Al4C2Ge (#160) by PET-OMat-S (machine-learned potential) → cell volume (hexagonal axes) 304.0 Å³, number of formula units Z 3
CuMn (#53) by DFT-r2SCAN → conventional cell volume 103.1 Å³, number of formula units Z 4, volume per atom 12.89 Å³
SnNbC2 (#115) by MACE-MPA-0 (machine-learned potential) → cell volume V 62.49 Å³, number of formula units Z 1, volume per atom 15.62 Å³
Pt2SnS6 (#12) by r2SCAN+D3(BJ) → unit-cell volume (18 atoms) 369.5 Å³, volume per atom 20.53 Å³
Nb2TaP3 (#164) by SevenNet-0 (machine-learned potential) → unit-cell volume (6 atoms) 97.66 Å³, volume per atom 16.28 Å³
Al7P3As4 (#5) by GFN1-xTB (tight binding) → conventional cell volume (Z = 2) 601.0 Å³
In2Ir2Sr (#139) by r2SCAN+rVV10 → unit cell volume 221.8 Å³, number of formula units Z 2, volume per atom 22.18 Å³
zinc-blende GaP (F-43m) by DFT-PBE → unit-cell volume (8 atoms) 168.3 Å³
CdS (P42/mnm) by DFT-PBEsol → unit-cell volume (8 atoms) 207.9 Å³
CaCu (Pm-3m) by BLYP → unit-cell volume (2 atoms) 46.63 Å³, volume per atom 23.32 Å³
CuGd2RbS4 (#63) by r2SCAN+rVV10 → unit cell volume 753.9 Å³, number of formula units Z 4
CdZnCsBO3Cl2 (#146) by DFT-r2SCAN → unit cell volume (hexagonal axes) 674.6 Å³, number of atoms in the cell 27
MgGeSi2P4 (I-4) by MACE-MPA-0 (machine-learned potential) → unit cell volume (16 atoms) 343.3 Å³, volume per atom 21.46 Å³
TlTeS (#14) by PET-OMAD-S (machine-learned potential) → cell volume V 332.8 Å³, number of atoms in the cell 12
Cu3Si (Pm-3m) by optB88-vdW → volume of the unit cell (4 atoms) 48.74 Å³
PtCo4Hf (#216) by DFT-HSE06 → unit cell volume (Z = 4) 326.6 Å³
PdGeS4 (#2) by rVV10 → volume of the unit cell (Z = 1) 118.6 Å³
Si2GeAl (#8) by LAK → cell volume V (Z = 2) 137.5 Å³
GaCI (P-3m1) by rev-vdW-DF2 → cell volume V 119.4 Å³, number of formula units Z 2
Pt3Ta5Si8 (#6) by PET-OMAD-S (machine-learned potential) → conventional cell volume 238.9 Å³, number of formula units Z 1
Ca2OS (#166) by optB88-vdW → unit cell volume (hexagonal axes) 217.7 Å³, number of formula units Z 3, volume per atom 18.14 Å³
Ti3Mg6O5N4 (#164) by DFT-r2SCAN → volume of the conventional unit cell 170.1 Å³, number of formula units Z 1
GaAgO2 (#33) by DFT-r2SCAN → conventional cell volume (16 atoms) 218.1 Å³
Na2Y2S2TeSe (#38) by DFT-PBEsol → conventional cell volume (16 atoms) 391.3 Å³